Calculated properties

When a-Zr0.7La0.3O1.59N0.18 on 4H-SiC is calculated with DFT (r2SCAN) (remark: a learned potential made the glass), the insulator density is 5.484 g/cm³ and the insulator's optical permittivity is 4.589.

When a-Si0.9Ge0.1O2 on 4H-SiC is calculated with DFT (r2SCAN) (remark: a learned potential made the glass), the insulator density is 2.433 g/cm³ and the insulator's optical permittivity is 2.197.